{"formula": "ZrPd7Ga2", "sg": "No. 139", "xc": "r²SCAN", "volume [Å³/atom]": 16}